According to PBEsol+DMFT, AlMn<sub>3</sub> (space group P6<sub>3</sub>/mmc) (same cell size and shape as Mn<sub>3</sub>Ga) has an electronic heat capacity coefficient of 60.44 mJ/(mol K²).
At the PBEsol+DMFT level, WTiSe<sub>2</sub>Te<sub>2</sub> (space group P-6m2) shows an electronic heat capacity coefficient of 5.208 mJ/(mol K²).